DFT results

crystal; symmetry; functional; reflectance (450 nm) [%]; reflectance (550 nm) [%]; reflectance (633 nm) [%]; reflectance (650 nm) [%]
Ba₂Ag₄Bi₃Sb; P4̄m2; r2SCAN+rVV10; 48; 44; 41; 41
Ca₂Ir₂Si₂C; C2/m; r2SCAN; 40; 41; 44; 45
Pd2PtBi2; R-3m; r2SCAN; 56; 63; 68; 68
FeCo₂Zn; P4/mmm; r2SCAN; 67; 60; 57; 56